Calculated properties

## monoclinic Cu5 S7 Sn2 [C2]
WC results
unit cell volume: 543.3 Å³
number of atoms in the cell: 28

## tetragonal K1 La1 O2 [I41/amd]
r²SCAN results
volume of the conventional unit cell: 289.6 Å³
number of atoms in the cell: 16

## hexagonal As1 Li1 Sr1 [P63/mmc]
MACE-MPA-0 (machine-learned potential) results
volume of the conventional unit cell: 143.3 Å³
number of formula units Z: 2
volume per atom: 23.89 Å³

## tetragonal Al5 Rh1 [I4/mcm]
PBEsol results
unit cell volume (Z = 4): 391.9 Å³
volume per atom: 16.33 Å³

## SrAu5Al2As [P1]
r²SCAN results
cell volume V (72 atoms): 1416 Å³

## cubic Cl1 O4 Tl1 [F-43m]
PBE results
unit cell volume (Z = 4): 471.7 Å³

## Tm3Pt4 [R-3]
r²SCAN results
cell volume V (hexagonal axes, 42 atoms): 820.7 Å³

## CaAuO2 [Cmmm]
SevenNet-0 (machine-learned potential) results
cell volume (Z = 4): 232.1 Å³

## Se2Cl2 [P21/c]
r²SCAN+D4 results
cell volume: 475.8 Å³
number of formula units Z: 4

## CsAu3S2 [P63/mmc]
HSEsol results
volume of the conventional unit cell (12 atoms): 434.6 Å³

## tetragonal Hf1 Na4 Te4 [I-42m]
r²SCAN+rVV10 results
cell volume V: 679.3 Å³
number of atoms in the cell: 18
volume per atom: 37.74 Å³

## tetragonal Cs2 F5 Ni1 [P4/mmm]
HSE06 results
conventional cell volume: 171.7 Å³
number of atoms in the cell: 8
volume per atom: 21.46 Å³

## InGaP2 [P3m1]
SevenNet-l3i5 (machine-learned potential) results
volume of the unit cell: 94.65 Å³
number of formula units Z: 1

## trigonal N9 Sc8 Th1 [P-31m]
r²SCAN results
conventional cell volume: 218.5 Å³
number of atoms in the cell: 18

## O3-NaCoO2 [R-3m]
PET-OMat-S+D3(BJ) (machine-learned potential) results
unit cell volume (hexagonal axes, Z = 3): 112.0 Å³

## monoclinic Ga1 S5 Sn1 Ta1 [P21/c]
r²SCAN+rVV10 results
volume of the unit cell (Z = 4): 718.7 Å³
volume per atom: 22.46 Å³

## Zn2HfSnO6 [R3]
r²SCAN+D3(BJ)-ATM results
unit cell volume (hexagonal axes): 342.0 Å³
number of formula units Z: 3

## orthorhombic Ir1 Mo1 O5 [Amm2]
r²SCAN results
cell volume V (14 atoms): 182.8 Å³

## rhombohedral As1 Ba8 Br4 P3 [R-3m]
r²SCAN+rVV10 results
cell volume V (hexagonal axes): 1783 Å³
number of atoms in the cell: 48

## MnFe2Ni [R-3m]
HISS results
unit cell volume (hexagonal axes): 164.9 Å³
number of atoms in the cell: 12

## rhombohedral Al2 Cu1 Ni1 [R3m]
r²SCAN results
cell volume (hexagonal axes): 156.7 Å³
number of formula units Z: 3

## TlLu5Se8 [C2/m]
r²SCAN+rVV10 results
cell volume (Z = 2): 771.4 Å³
volume per atom: 27.55 Å³

## Li2MgTiO4 [I-4m2]
PBEsol results
unit cell volume (16 atoms): 141.4 Å³

## orthorhombic Ag3 Sb1 [Pmmn]
r²SCAN results
unit-cell volume: 155.7 Å³
number of atoms in the cell: 8
volume per atom: 19.47 Å³

## Nd10OSe14 [I41/acd]
r²SCAN+D4 results
unit cell volume (Z = 8): 5092 Å³
volume per atom: 25.46 Å³

## zinc blende GaP
PBE results
unit cell volume: 170.4 Å³
number of atoms in the cell: 8

## MgPd5Al4 [P4/mmm]
PBEsol results
unit cell volume: 144.4 Å³
number of formula units Z: 1
volume per atom: 14.44 Å³

## trigonal Cd1 Mg1 Se3 Zn1 [P3m1]
PET-OMAD-S+D3(BJ) (machine-learned potential) results
volume of the unit cell (Z = 2): 296.2 Å³
volume per atom: 24.68 Å³

## Rb4Te3Se [Pm]
PBEsol results
cell volume: 292.7 Å³
number of formula units Z: 1

## trigonal Mn5 Pb3 S8 [P3m1]
PET-OMat-S (machine-learned potential) results
remark: not the ground state
volume of the conventional unit cell (16 atoms): 425.6 Å³

## trigonal Ba1 Ca1 Li2 P2 [P-3m1]
PET-OMAD-S (machine-learned potential) results
cell volume V (6 atoms): 128.4 Å³

## Ir4Cu3Al [I4/mmm]
vdW-DF2 results
volume of the unit cell (16 atoms): 232.3 Å³
volume per atom: 14.52 Å³